With DFT (PBEsol), we obtain for TaNb$_{3}$BiN$_{3}$ (Cm) an electronic density of states near the Fermi level (within about 0.2 eV) of 0.327 states/eV per atom, a Voigt–Reuss–Hill shear modulus of 76.67 GPa, an E$_{Hill}$ of 193.9 GPa, a Poisson's ratio ν$_{H}$ in the Hill approximation of 0.264, a speed of sound (longitudinal, polycrystalline) of 4.884 km s⁻¹ and a transverse elastic wave velocity in the polycrystal of 2.764 km s⁻¹.